r²SCAN+D3(BJ) gives Cs2HfO3 (Cmcm) a lowest optical phonon at the zone centre (negative if imaginary) of 46.30 cm⁻¹, a mean electronic relative permittivity of 3.308 and a long-wavelength refractive index (mean over directions) of 1.819. DFT-PBEsol gives PtCoGa (C2/m) a lowest optical phonon at the zone centre (negative if imaginary) of 62.41 cm⁻¹. WC predicts that Ca2TeCl2 (P-3m1) has a lowest optical phonon at the zone centre (negative if imaginary) of 108.9 cm⁻¹. hybrid DFT (HSE06) predicts that PtPdNi4 (F-43m) (remark: doubtful: the run may have ended in a false, metastable or unconverged electronic or spin state) has a lowest optical phonon at the zone centre (negative if imaginary) of 106.8 cm⁻¹. hybrid DFT (HSE06) predicts that CaLiLuIn (F-43m) has a lowest optical phonon at the zone centre (negative if imaginary) of 99.28 cm⁻¹. DFT-PBEsol gives Sc3RuGa2Al3 (P-62m) a lowest optical phonon at the zone centre (negative if imaginary) of 134.5 cm⁻¹, a resistivity from phonons at 300 K (in the basal plane) of 29.52 μΩ cm, a resistivity from phonons at 300 K (along c) of 23.75 μΩ cm, an electron-phonon coupling constant λ of 0.265 and an electrons' mean free path at 300 K of 7.402 nm. DFT-PBEsol gives Ti3SnC (Pm-3m) a lowest optical phonon at the zone centre (negative if imaginary) of 169.9 cm⁻¹. MACE-MPA-0 (machine-learned potential) predicts that AuAlTe2 (I-42d) has a lowest optical phonon at the zone centre (negative if imaginary) of 18.07 cm⁻¹. DFT (r2SCAN) gives SrMg2Sn2 (I4/mmm) a lowest optical phonon at the zone centre (negative if imaginary) of 39.29 cm⁻¹. GAM gives ScSF (P4/nmm) (on the lattice of YSF) a lowest optical phonon at the zone centre (negative if imaginary) of -77.15 cm⁻¹. PET-OMAD-S (machine-learned potential) gives ordered Ta0.5Nb0.5Ru3 (P4/mmm) a lowest optical phonon at the zone centre (negative if imaginary) of 114.7 cm⁻¹. HSE06+D3(BJ) gives C3H5AuClN (P21/m) a lowest optical phonon at the zone centre (negative if imaginary) of 30.37 cm⁻¹. DFT (r2SCAN) predicts that Ir2Ni (P-3m1) (+2% uniaxial strain along [11-20]) has a lowest optical phonon at the zone centre (negative if imaginary) of 92.14 cm⁻¹. DFT-PBEsol gives In7P5Sb2 (R3m) a lowest optical phonon at the zone centre (negative if imaginary) of 22.28 cm⁻¹. DFT-PBEsol predicts that PbSi3O8 (P2/m) has a lowest optical phonon at the zone centre (negative if imaginary) of 130.2 cm⁻¹, a mean lattice thermal conductivity at 300 K of 13.52 W/(m K) and a mean lattice thermal conductivity at 300 K with a single isotope of each element of 13.58 W/(m K). DFT (r2SCAN) gives KHI2 (I4/mcm) (+3% biaxial strain in the (001) plane, other dimensions held) a lowest optical phonon at the zone centre (negative if imaginary) of 25.47 cm⁻¹, a mean electronic relative permittivity of 3.184, a long-wavelength refractive index (mean over directions) of 1.784 and a birefringence (extraordinary less ordinary index) of -0.247. DFT-PBEsol gives ZrWMo2Si8 (P4/mmm) a lowest optical phonon at the zone centre (negative if imaginary) of 100.7 cm⁻¹, a resistivity from phonons at 300 K (in the basal plane) of 18.22 μΩ cm, a resistivity from phonons at 300 K (along c) of 64.47 μΩ cm, an electron-phonon coupling constant λ of 0.378 and an electrons' mean free path at 300 K of 14.34 nm. DFT (LDA) predicts that Zr2TiNi (P4/mmm) has a lowest optical phonon at the zone centre (negative if imaginary) of 114.5 cm⁻¹. DFT-PBEsol predicts that Ba2RuZnO6 (Fm-3m) (+2% uniaxial strain along [111], other dimensions held) (remark: not the ground state) has a lowest optical phonon at the zone centre (negative if imaginary) of 104.9 cm⁻¹. rVV10 gives SnMoS4 (Cm) a lowest optical phonon at the zone centre (negative if imaginary) of 56.44 cm⁻¹. DFT-PBEsol gives Cu2In2S3Te (C2) (+1.2% shear strain between [100] and [010]) a lowest optical phonon at the zone centre (negative if imaginary) of 63.91 cm⁻¹. DFT-PBEsol predicts that HfTiO (P3m1) has a lowest optical phonon at the zone centre (negative if imaginary) of 126.7 cm⁻¹. hybrid DFT (HSE06) gives ordered Cd0.75Zn0.25Te (I-42m) a lowest optical phonon at the zone centre (negative if imaginary) of 41.52 cm⁻¹. optB88-vdW predicts that ZnSiN2 (R3m) has a lowest optical phonon at the zone centre (negative if imaginary) of 161.8 cm⁻¹.